DFT results

Ag2Zn [I4/mmm]
functional: HSE12s
volume of the unit cell: 100.7 Å³
number of atoms in the cell: 6

HfSn3O8 [P2/m]
functional: MACE-MPA-0 (machine-learned potential)
volume of the conventional unit cell: 151.1 Å³
number of formula units Z: 1

Sr2SnI6 [R-3m]
functional: rev-vdW-DF2
volume of the conventional unit cell (hexagonal axes): 1182 Å³
number of formula units Z: 3

Cu2Sn2AsP2Sb [C2]
functional: PBEsol
volume of the unit cell: 371.9 Å³
number of formula units Z: 2

Ba2NiF6 [P-3m1]
functional: r2SCAN+U
unit-cell volume: 129.1 Å³
number of formula units Z: 1

Ru3As2 [P-3m1]
functional: MACE-MPA-0 (machine-learned potential)
unit cell volume (5 atoms): 77.55 Å³

LiTiON [P-3m1]
functional: r2SCAN+rVV10
unit cell volume (Z = 2): 78.00 Å³

Zr3NbFe4P4 [Pm]
functional: PBEsol
conventional cell volume (12 atoms): 159.1 Å³

lithium hexafluorophosphate (LiPF6) [Fm-3m]
functional: PBEsol
volume of the unit cell (Z = 4): 387.3 Å³

PbSnS2 [P4/mmm]
functional: MS1
conventional cell volume (Z = 1): 103.0 Å³

MnAg7O2 [C2/m]
functional: r²SCAN
cell volume (40 atoms): 611.6 Å³
volume per atom: 15.29 Å³

In2AlP2As [Cm]
functional: r²SCAN
cell volume (12 atoms): 295.3 Å³

CuZnAl3Sb4 [P-42m]
functional: r²SCAN
unit cell volume: 236.8 Å³
number of atoms in the cell: 9

C20H12I2N4O4 [Cc]
functional: rVV10
unit-cell volume: 1952 Å³
number of atoms in the cell: 168

Fe4GaAlSn2 [Pmmm]
functional: MACE-MPA-0 (machine-learned potential)
remark: doubtful: it relaxed to a cell whose proportions differ from the given one's by over 8%
volume of the unit cell: 113.5 Å³
number of atoms in the cell: 8

GeSi5N8 [I-4]
functional: r²SCAN
volume of the unit cell: 275.1 Å³
number of atoms in the cell: 28

La2In3AgS8 [Imm2]
functional: HISS
cell volume V: 716.6 Å³
number of atoms in the cell: 28

Pb2AuTaO6 [Fm-3m]
functional: PBE
unit cell volume (40 atoms): 571.1 Å³
volume per atom: 14.28 Å³

Ti3TeS5 [Cm]
functional: rVV10
unit-cell volume (Z = 2): 381.7 Å³

hcp magnesium metal
functional: PBE+D3
cell volume (2 atoms): 45.35 Å³

Pb4MgS4Se [Cm]
functional: PBEsol
cell volume (20 atoms): 492.4 Å³
volume per atom: 24.62 Å³

monoclinic benzene (C6H6)
functional: PET-OMAD-S+D3(BJ) (machine-learned potential)
unit cell volume: 210.7 Å³
number of atoms in the cell: 24
volume per atom: 8.781 Å³

cubic CaTiO3 [Pm-3m]
functional: r²SCAN
unit cell volume: 57.16 Å³
number of atoms in the cell: 5
volume per atom: 11.43 Å³

MgBe2P2 [P-3m1]
functional: PBE
unit cell volume (Z = 1): 71.62 Å³